When CaCu3(P2O7)2 [P21/c] is calculated with r2SCAN+U, the 3d orbital population per Cu atom (occupied states) is 9.2, the normalized first moment of the occupied Cu 3d projected density of states about the VBM is -3.13 eV, the 3p orbital population per P atom (occupied states) is 1.1, the normalized first moment of the occupied P 3p projected density of states about the VBM is -5.58 eV, the 2p orbital population per O atom (occupied states) is 5.1 and the normalized first moment of the occupied O 2p projected density of states about the VBM is -3.24 eV.

When ScPdZn [I4mm] is calculated with DFT-r2SCAN, the principal EFG component V_zz at the Sc site is 0.16 ×10²¹ V/m², the EFG asymmetry parameter η at the Sc site is 0.00, the magnitude of the Sc quadrupole coupling constant is 0.853 MHz, the max. NQR freq. (Sc) is 0.183 MHz, the principal EFG component V_zz at the Pd site is -4.43 ×10²¹ V/m² and the EFG asymmetry parameter η at the Pd site is 0.00.

When Si_Ga in beta-GaAlO3 is calculated with DFT-HSE06, the donor level (+/0) above E_v is 5.14 eV and the donor level (+/0) below E_c is 0.05 eV.

We ran DFT-HSE06 on Cs2LiBiO3 [P21/m] and found that its volume is 26 Å³ per atom.